compound & space group & theory & remark & result \\
\hline
MnGe$_4$S$_5$ & I4, no. 79 & PET-OMat-S (machine-learned potential) & not the ground state & unit cell volume (Z = 2) 406.2 Å³ \\
Hg$_4$ZnSe$_4$Te & Imm2, no. 44 & DFT-PBEsol & - & unit cell volume 571.6 Å³; number of atoms in the cell 20 \\
double perovskite Ba$_2$ScNbO$_6$ & - & vdW-DF3-opt2 & - & unit cell volume 559.6 Å³; number of formula units Z 4; volume per atom 13.99 Å³ \\
Cd$_5$MgTe$_6$ & C2/m, no. 12 & PET-MAD-S 1.6 (machine-learned potential) & - & unit cell volume 671.3 Å³; number of formula units Z 2; volume per atom 27.97 Å³ \\
LiSr$_2$AlSn$_2$ & Pmc2$_1$, no. 26 & DFT-PBE & - & unit cell volume 334.2 Å³; number of formula units Z 2 \\
AgCoF$_5$ & C2/m, no. 12 & r²SCAN+U & - & unit cell volume (14 atoms) 198.2 Å³; volume per atom 14.16 Å³ \\
SiGe & Pmma & GFN1-xTB (tight binding) & - & unit cell volume 92.40 Å³; number of formula units Z 2 \\
Pb3HfNb2O9 & Cmmm & DFT-PBEsol & - & unit cell volume (30 atoms) 401.8 Å³ \\
B$_3$P$_2$Bi & P3m1, no. 156 & HISS & - & unit cell volume (Z = 2) 169.2 Å³ \\
Na3As-type Na$_3$P & - & SevenNet-0 (machine-learned potential) & - & unit cell volume 191.4 Å³; number of atoms in the cell 8 \\
Hf$_2$Sn$_2$N & P$\bar{3}$m1, no. 164 & DFT (r2SCAN) & - & unit cell volume (Z = 1) 101.0 Å³ \\
Sn2SiGeO8 & Pmmm & rigid-ion Morse (force field) & - & unit cell volume 125.0 Å³; number of formula units Z 1 \\
CsTlPdSe$_2$ & Imm2, no. 44 & MACE-MPA-0+D3(BJ) (machine-learned potential) & - & unit cell volume 298.6 Å³; number of formula units Z 2 \\
AgZn$_2$InSe$_4$ & I$\bar{4}$2m, no. 121 & PET-OMat-S+D3(BJ) (machine-learned potential) & - & unit cell volume 401.8 Å³; number of formula units Z 2 \\
Ca$_2$Mg$_4$SSe$_5$ & P$\bar{1}$, no. 2 & DFT (LDA) & - & unit cell volume 255.7 Å³; number of formula units Z 1 \\
KTlCl$_2$ & P$\bar{3}$m1, no. 164 & DFT-PBEsol & - & unit cell volume 124.6 Å³; number of formula units Z 1 \\
Pb$_2$TiHfO$_6$ & P4mm, no. 99 & DFT-PBEsol & - & unit cell volume 132.7 Å³; number of formula units Z 1; volume per atom 13.27 Å³ \\
Al$_2$AsSb & Amm2, no. 38 & DFT-PBEsol & - & unit cell volume (24 atoms) 491.1 Å³ \\
IrPd & P4/mmm, no. 123 & DFT (LDA) & - & unit cell volume 27.76 Å³; number of formula units Z 1; volume per atom 13.88 Å³ \\
Zr$_3$Si$_3$N$_8$ & R3, no. 146 & PET-OMAD-S (machine-learned potential) & - & unit cell volume (hexagonal axes, 42 atoms) 487.3 Å³; volume per atom 11.60 Å³ \\
CaMg$_6$Pr & P$\bar{6}$m2, no. 187 & BEEF-vdW & - & unit cell volume 218.6 Å³; number of atoms in the cell 8 \\
W10O29 & P2/m & MS2 & - & unit cell volume (78 atoms) 1077 Å³ \\
Sm & P6$_3$/mmc, no. 194 & DFT (r2SCAN) & - & unit cell volume (2 atoms) 78.50 Å³; volume per atom 39.25 Å³ \\
K$_2$Se$_5$ & C2/m, no. 12 & DFT-PBEsol & - & unit cell volume (14 atoms) 387.9 Å³ \\
CsNi3B3 & Cmcm & DFT (r2SCAN) & - & unit cell volume (56 atoms) 1105 Å³ \\
ZrNiGa & P$\bar{6}$2m, no. 189 & DFT (r2SCAN) & - & unit cell volume (9 atoms) 139.9 Å³ \\
CoNi$_3$Cu$_4$ & P4mm, no. 99 & DFT-PBEsol & - & unit cell volume 86.84 Å³; number of atoms in the cell 8; volume per atom 10.85 Å³ \\
Ti$_3$Pt$_2$Zn & Pmma, no. 51 & DFT (r2SCAN) & - & unit cell volume 184.4 Å³; number of formula units Z 2; volume per atom 15.37 Å³ \\
ZrScRu2 & P4/mmm & DFT (LDA) & - & unit cell volume (4 atoms) 64.05 Å³ \\
TaV3B6C2 & P6/mmm & DFT (r2SCAN) & - & unit cell volume (Z = 1) 97.80 Å³ \\
ScMnNi$_4$ & F$\bar{4}$3m, no. 216 & hybrid DFT (HSE06) & - & unit cell volume (Z = 4) 312.0 Å³; volume per atom 13.00 Å³ \\
SrI2 & P63/mmc & DFT-PBEsol & - & unit cell volume (Z = 2) 218.6 Å³; volume per atom 36.43 Å³ \\